DFT results

r2SCAN+rVV10 gives BaO(100) on MgTi2O5(001) a separation work of 1.21 J/m2, a minimum atom–atom distance between film and substrate of 1.84 Å and an interface dipole potential of -2.83 eV.
r2SCAN+rVV10 predicts that NaInSe2(01-12) on BaCu2S2(101) has a separation work of 1.12 J/m2, a minimum atom–atom distance between film and substrate of 2.41 Å and an interface dipole potential of 0.13 eV.
r2SCAN+rVV10 predicts that SiC(110) [F-43m] on PbF2(110) has a separation work of 2.25 J/m2, a minimum atom–atom distance between film and substrate of 1.71 Å and an interface dipole potential of 2.71 eV.
r2SCAN+rVV10 predicts that AlAs(110) on K3P(10-10) has a separation work of 0.48 J/m2, a minimum atom–atom distance between film and substrate of 2.46 Å and an interface dipole potential of 2.46 eV.